r2SCAN+rVV10 gives C18H24CdN10O6 (space group P-1) a C45 of 0.2 GPa, a C46 of -1.4 GPa and a C56 of 1.6 GPa.

HSE06 + spin-orbit coupling gives electrons in Na2ZnGe (space group Cmcm) an absolute Seebeck coefficient S(T = 600 K) at doping level N = 1e+18 cm⁻³ of -37 μV K⁻¹, an absolute Seebeck coefficient S(T = 600 K) at doping level N = 1e+19 cm⁻³ of -48 μV K⁻¹, an absolute Seebeck coefficient S(T = 600 K) at doping level N = 1e+20 cm⁻³ of -114 μV K⁻¹ and an absolute Seebeck coefficient S(T = 600 K) at doping level N = 1e+21 cm⁻³ of -62 μV K⁻¹.

r2SCAN+rVV10 predicts that Cl1 O1 Sc1 (space group Pmmn) (T = 300 K) has a phonon thermal conductivity (κ_ph) of 8.7 W/m·K, an isotopically pure lattice thermal conductivity of 8.8 W/m·K, a κ_ph with boundary scattering for 100 nm grains of 6.3 W/m·K, a lattice component of thermal diffusivity of 4.7 mm²/s, an isochoric heat capacity per unit volume of 1.85 MJ/(m³ K) and a heat-capacity-weighted phonon–phonon linewidth in per cent of frequency of 2.1.

DFT-r2SCAN gives Ba4 F19 Zn6 (space group I23) an enthalpy of formation of -3.16 eV atom⁻¹.

PBE0 gives the (N_O–H_i) defect complex in Ga1 In1 O4 Zn1 (space group P2/m) (ordered alloy) an E_b (energy released on pairing) for (N_O-H_i)^{0} from N_O^{1-} + H_i^{1+} of 1.43 eV.

PET-OMAD-S (machine-learned potential) predicts that Br2 Ca1 Cl1 Sb1 Sr2 (space group P4/mmm) has a softest optical mode frequency at q = 0 (negative if unstable) of 32.77 cm-1.

DFT-r2SCAN predicts that V3CrAl (space group C2/m) has a shear elastic modulus of 67.0 GPa, an E of 171 GPa, a transverse contraction ratio of 0.28, a mass per unit volume of 5.61 g/cm3, a bulk modulus −V(∂P/∂V) of 128 GPa and a universal elastic anisotropy (A_U) of 0.13.

r2SCAN + spin-orbit coupling gives p-type conduction in Mo2 Se1 Te3 (space group P3m1) (remark: The undoped crystal's own electrons and holes change the coefficient by 10 μV/K or more up to 10¹⁸ per cm³ at 600 K and up to 10¹⁹ at 900 K, and the second set's often at heavier doping and lower temperature too. Those values, of which some even have their sign reversed, hang on the gap, and on giving electrons and holes the same relaxation time. r2SCAN usually makes a gap too narrow. HSE06 gives these bands a gap of 0.95 eV) an absolute Seebeck coefficient S(T = 300 K) at doping level N = 1e+18 cm⁻³ of 570 μV K⁻¹, an absolute Seebeck coefficient S(T = 300 K) at doping level N = 1e+19 cm⁻³ of 373 μV K⁻¹, an absolute Seebeck coefficient S(T = 300 K) at doping level N = 1e+20 cm⁻³ of 183 μV K⁻¹ and an absolute Seebeck coefficient S(T = 300 K) at doping level N = 1e+21 cm⁻³ of 39 μV K⁻¹.

DFT-r2SCAN gives Ag2 La8 Ru1 (space group C2/m) a resistivity–mean free path product along the worst axis of 34.0 ×10⁻¹⁶ Ω m².

r2SCAN+U predicts that Ag1 Ca2 Co1 F8 (space group Cmmm) has a shortest Co–F distance of 1.97 Å, a shortest Ag–F distance of 2.14 Å and a shortest Ca–F distance of 2.24 Å.

r2SCAN+U+rVV10 gives Li4MnBr6F (space group F-43m) a volume magnetization μ_0M of 0.15 T and a Fermi-level spin polarization of 100 %.

DFT-r2SCAN gives Ba2 O6 Pt1 Zn1 (space group Fm-3m) a real part of the dielectric function at 633 nm of 0.90 and an absorptive part ε_2 of the complex permittivity for 633 nm light of 4.3.

r2SCAN with HSE06 band edges predicts that the Co_Zn defect in O3 Sr1 Zn2 (space group Immm) (remark: further charges may be stable) has a (2+/1+) thermodynamic transition level below the conduction band edge of 2.41 eV, a (1+/0) thermodynamic transition level above the valence band edge of 1.57 eV and a (1+/0) thermodynamic transition level below the conduction band edge of 1.41 eV.

DFT-HSE06 gives the V_O defect in Hf1 Na2 O7 Si2 (space group P-1) (on the 2i (0.32, 0.78, 0.04) site) a (2+/0) thermodynamic transition level above the valence band edge of 3.51 eV, a (2+/0) thermodynamic transition level below the conduction band edge of 2.97 eV, a (0/1-) thermodynamic transition level above the valence band edge of 6.19 eV and a (0/1-) thermodynamic transition level below the conduction band edge of 0.29 eV.

DFT-r2SCAN predicts that Al7 Ga6 Y4 (space group Im-3m) has a B_0 of 79 GPa.

PBEsol+SOC gives Ga2 Mn1 Ni3 (space group P-3m1) (biaxially strained by -1.5% in the (0001) plane) an electronic density of states near the Fermi level (within about 0.2 eV) of 0.599 states/eV per atom, a largest local spin magnetic moment μ_spin of 3.281 Bohr magnetons and a maximum on-site orbital magnetic moment (absolute value) of 0.015 Bohr magnetons.